{"formula": "Sc8C3S4F", "sg": "R-3m, No. 166", "xc": "DFT (r2SCAN)", "calculated energy gap [eV]": 0.0}